Computed values

| Formula | Symmetry | Functional | Result |
|---|---|---|---|
| CaBa5As6 | Amm2, no. 38 | PBEsol | unit cell volume (24 atoms) 798.4 Å³ |
| Zr5Si | R32 | OFR2 | unit cell volume (hexagonal axes, 18 atoms) 377.9 Å³ |